r2SCAN run on CsIn3 in I-4m2, No. 119 (remark: signs depend on the cell's orientation) finished: piezoelectric stress coefficient (e15) = 0.18 C/m², piezoelectric stress coefficient (e31) = -0.10 C/m²
r2SCAN run on OZn in P63mc, No. 186 (remark: signs depend on the cell's orientation) finished: piezoelectric stress coefficient (e15) = -0.50 C/m², piezoelectric stress coefficient (e31) = -0.53 C/m², piezoelectric stress coefficient (e33) = 1.06 C/m²